Simulation summary

crystal & symmetry & case & theory & remark & result \\
\hline
rhombohedral Rh2CuSn4 & R-3m, rhombohedral & - & r2SCAN & - & compression modulus 109 GPa \\
cubic CaMnCr4Se8 & F-43m, cubic & +1% [111] uniaxial strain, lateral dimensions fixed & HLE16 & - & net spin moment 1.21 μ_B/atom \\
Ti5Se4(110) [I4/m] on top of KH(100) [Fm-3m] & - & - & r2SCAN+rVV10 & this method failed a lab check: work of separation & ideal work of separation (W_sep) 0.63 J/m² \\
monoclinic RuBrCl5 & C2/c, monoclinic & - & HSE06 & - & calculated minimum direct band gap 1.93 eV \\
tetragonal SrMgAuSi2 & I-4m2, tetragonal & - & HSE06 & - & calculated band-gap energy 0.00 eV \\
Ba3WO6 & Fm-3m & - & HSEsol & - & net spin moment 0.00 μ_B/atom \\
V12Al3Sb & Pmmm & - & r2SCAN & - & calculated band-gap energy 0.00 eV \\
BaSrGa2 & P4/mmm & - & PET-MAD-S 1.6 (machine-learned potential) & - & isotropic shear modulus μ (Hill approximation) 22.02 GPa; VRH-averaged elastic modulus E 53.66 GPa; c11 51.02 GPa; c12 20.82 GPa; c13 20.60 GPa; c33 60.40 GPa \\
monoclinic BaGaSn2 & P2_1/m, monoclinic & - & r2SCAN & - & wavelength of the dip in reflectivity 740 nm; reflectance R(λ_dip) 48 % \\
C14H11NO2 & P-1 & - & r2SCAN+rVV10 & - & C–H nearest-neighbor distance 1.08 angstrom; C–O nearest-neighbor distance 1.22 angstrom; C–N nearest-neighbor distance 1.33 angstrom; NN C–C separation 1.38 angstrom \\
Al–Ta–Ti–Si–O glass (18.4 at.% Al, 6.4 at.% Ta, 6 at.% Ti, 4.6 at.% Si and 64.7 at.% O) & - & - & r2SCAN+rVV10 & a learned potential made the glass & high-frequency dielectric constant 3.45; static dielectric constant (electronic + ionic) 10.9 \\
Sc2ZrN3 & P-3m1 & - & r2SCAN & - & ΔHf -2.13 eV/atom \\
orthorhombic TiOBr & Pmmn, orthorhombic & at 600 kelvin & r2SCAN+U+rVV10 & - & lattice contribution to the thermal conductivity parallel to a 5.0 W/m·K; lattice thermal conductivity along the b axis 7.0 W/m·K; lattice part of the thermal conductivity along c 0.67 W/m·K \\
tetragonal RhZnIn2 & P4_2/mnm, tetragonal & - & r2SCAN & - & shear elastic modulus 44 GPa; elastic modulus 115 GPa \\
monoclinic Ba2Y2O5 & C2/m, monoclinic & -4.5% uniaxial deformation along [100] & HSE06 & - & calculated band-gap energy 4.18 eV \\
monoclinic MnPSe4 & C2/m, monoclinic & - & r2SCAN+rVV10 & - & one-dimensional rms displacement of Mn atoms at 298 K 0.089 angstrom; one-dimensional rms displacement of P atoms at 298 K 0.098 angstrom; one-dimensional rms displacement of Se atoms at 298 K 0.095 angstrom \\
trigonal TlNiMo2O8 & P-3m1, trigonal & - & r2SCAN+U & - & number of electrons in occupied 4d states per Mo atom 3.4; Mo 4d-band center vs. VBM (occupied states) -4.66 eV; number of electrons in occupied 2p states per O atom 4.8; O 2p-band center vs. VBM (occupied states) -3.14 eV \\
triclinic C8H9NO6 & P-1, triclinic & - & r2SCAN+rVV10 & - & energy above the hull (EAH) 171 meV/atom; cohesive energy 4.94 eV/atom; ρ 1.68 g/cm3 \\
triclinic Mg4ZrN4 & P-1, triclinic & - & r2SCAN & - & max. phonon frequency 776 cm⁻¹; highest LO phonon frequency at Γ 776 cm⁻¹; average phonon wavenumber 376 cm⁻¹; Debye temp. (from avg. phonon frequency) 722 K; max. phononic bandgap width 12 cm⁻¹; zero-point energy (ZPE) 70.0 meV/atom \\
MgPdF6(01-12) [R-3] on top of RbI(110) [Fm-3m] & - & - & r2SCAN+rVV10 & - & ideal work of separation (W_sep) 0.390 J/m²; shortest interatomic distance across the interface 2.63 angstrom; potential step due to the interface dipole 1.69 eV \\
monoclinic BaRhGe & P2_1/c, monoclinic & - & r2SCAN & - & imaginary part of the interband dielectric function at 0.5 eV 33; imaginary part of the interband dielectric function at 0.75 eV 27; imaginary part of the interband dielectric function at 1 eV 23; imaginary part of the interband dielectric function at 1.25 eV 18; imaginary part of the interband dielectric function at 1.5 eV 15; imaginary part of the interband dielectric function at 2 eV 11 \\
Ni6Pd2Sn3Sb & Pmm2 & +1% uniaxial strain along [001], other dimensions held & r2SCAN+rVV10 & - & calculated band-gap energy 0.00 eV \\
trigonal CsErVBr6 & P312, trigonal & - & r2SCAN+U+rVV10 & - & CBM effective mass 8.00 m₀ \\
tetragonal ScNi2Sn3 & I4/mmm, tetragonal & - & r2SCAN & - & average net Bader charge per Sc atom 1.59 e; average net Bader charge per Ni atom -0.68 e; average net Bader charge per Sn atom -0.08 e \\